First-principles data

Crystal, Symmetry, Case, Method, Remark, Result, experimental value
Bi15Te22, Cm, no spin, r2SCAN+rVV10, -, formation energy -0.19 eV per atom, -
CaIr2GaP, P4/nmm, -, r²SCAN, -, reflectance (450 nm) 49 %; reflectance (550 nm) 46 %; reflectance (633 nm) 51 %; reflectance (650 nm) 52 %, -
Zn2MnTaO6, P1, -, r2SCAN+U, -, distance to the next valence band of its spin 0.65 eV, -
Ba2InBiO6, R-3, -, MACE-MPA-0 (machine-learned potential), without LO-TO splitting, highest zone-center phonon frequency 634 cm⁻¹, -
MgPdO3, R3c, -, r²SCAN, -, largest longitudinal e 0.44 C/m²; largest longitudinal d 3.4 pC/N; largest shear d 5.0 pC/N; size of hydrostatic d 0.2 pC/N; largest longitudinal g 23.8 mV m/N; largest thickness coupling k2 0.4 %, -
Y2PtTe, -, "(11-20)-oriented film, slab thickness of about 12 Å, indexed in the ordered cell, Pt atoms nearest the surface replaced with Ir", vdW-DF-C09, -, work function 3.28 eV, -
Nb4WMn5, P4/mmm, -, r²SCAN, -, states at the Fermi level per eV per atom of its element (Nb 4d) 0.27; states at the Fermi level per eV per atom of its element (W 5d) 0.40; states at the Fermi level per eV per atom of its element (Mn 3d) 0.37, -
Ca4Bi2Te, I-42d, -, r2SCAN and r2SCAN+rVV10, -, electronic permittivity 9.71; ionic permittivity 8.50; refractive index 3.12; birefringence 0.011; reflectance below the gap 0.264; electronic polarisability 38.7 Å³ per formula unit, -
Tl2Ni2O7(100) slab, Imma, spin polarization neglected, r2SCAN+U, -, surface energy 1.28 J/m², -
Fe4Ir, I4/m, -, PBEsol, -, volume 11.8 Å³ per atom, -
SrCu2Si2, I4/mmm, -, r²SCAN, -, "resistivity times mean free path, ρλ (along c) 10.28 10⁻¹⁶ Ω m²", -
Ba3TaN3Cl2, P63cm, -, r²SCAN, -, electron density of states mass 1.9 m_e; effective density of conduction states at 300 K 6.3e+19 per cm³; distance to the next conduction band 0.24 eV; hole mass 3.4 m_e; hole density of states mass 2.4 m_e; effective density of valence states at 300 K 9.3e+19 per cm³, -
HfAu6Al, C2/m, -, r²SCAN, -, absorption of a small sphere in water (400 to 700 nm) 15 μm²/μm³; absorption of a small sphere in water (700 to 1350 nm) 3.0 μm²/μm³, -
Rb3NbBr6, P21/c, -, r2SCAN+rVV10, -, mean Bader basin volume (Rb) 29.0 Å³; mean Bader basin volume (Nb) 15.3 Å³; mean Bader basin volume (Br) 41.9 Å³, -
Y3ThP4, Cmmm, -, r²SCAN, -, states at Fermi level with spin-orbit coupling 0.21 per eV per atom, -
wurtzite AlN, P63mc, Si on Al's site next to interstitial N, HSE06, -, binding energy (positive if they attract) (Fermi level at the valence band's top) -1.26 eV; binding energy (positive if they attract) (Fermi level at mid-gap) 1.24 eV; binding energy (positive if they attract) (between neutral defects) 4.13 eV, -
Y4GaSnN, Cmcm, -, r²SCAN, "metallic, and in good metals electrons carry most of the heat", bulk over shear modulus 1.55; longitudinal sound speed 5.17 km/s; transverse sound speed 3.04 km/s; mean sound speed 3.37 km/s; Debye temperature 346 K; minimum lattice thermal conductivity 0.75 W/(m K), -
Sc3As2Se(103) slab, Immm, -, r²SCAN, -, surface energy 0.68 J/m², -
InSbO4, P21/c, -, r²SCAN, -, shear modulus 91 GPa; Young's modulus 235 GPa, -
NaCuOsO5, C2/c, -, r2SCAN+U, -, field gradient Vzz (Na) 1.49 ×10²¹ V/m²; field gradient's asymmetry (Na) 0.78; quadrupole coupling size (Na) 3.75 MHz; highest NQR line (Na) 2.06 MHz; field gradient Vzz (Cu) -4.44 ×10²¹ V/m²; field gradient's asymmetry (Cu) 0.53, -
V2O3F, Cmcm, -, r2SCAN+U, -, energy above hull 3 meV/atom; density 4.43 g/cm³, "V2O3F (rutile, P42/mnm): density = 4.57 g/cm³ (X-ray density, X-ray cell)"
Y2CrVO8, F222, -, r2SCAN+U, -, mean Bader basin volume (Y) 12.0 Å³; mean Bader basin volume (Cr) 7.6 Å³; mean Bader basin volume (V) 7.4 Å³; mean Bader basin volume (O) 15.0 Å³, -
VMoP2, P-3m1, -, r²SCAN, -, wavelength (dip in reflectance) 460 nm; reflectance (dip in reflectance) 47 %, -
Mg2Pd, P-3m1, -, r2SCAN+rVV10, -, formation energy -0.47 eV per atom, -